Computed values

CaLa2Sc in P4/mmm by r2SCAN meta-GGA => lowest plasmon 9.87 eV, plasmonic quality −ε1/ε2 at 633 nm 0.45, sunlight absorbed by an opaque piece 39 %, daylight through a 10 nm film 29 %, width of hyperbolic range 0.00 eV